Calculated properties

crystal  space group  case  theory  remark  formation energy from the elements [eV/atom]
Ba2AgAl  R3m  -  r2SCAN+rVV10  -  -0.19
TiNi6Zn3  P21/m  -  r²SCAN  -  -0.28
KBaTiNbO6  Pm  -  r²SCAN  -  -3.09
Mo(S0.6335Te0.3665)2  P63/mmc  disordered solid solution  r2SCAN+rVV10  -  -0.71
MgNb2S6  C2/m  -  MS0  doubtful: it includes the strain energy of another functional's geometry  -0.89
WZrTa2Ge2  I4mm  -  WC  doubtful: it includes the strain energy of another functional's geometry  -0.23
Cd3SnSeTe3  R3m  -  MACE-MPA-0 (machine-learned potential)  -  -0.35
Pb4Po3I2  C2/m  -  r2SCAN+rVV10  -  -0.45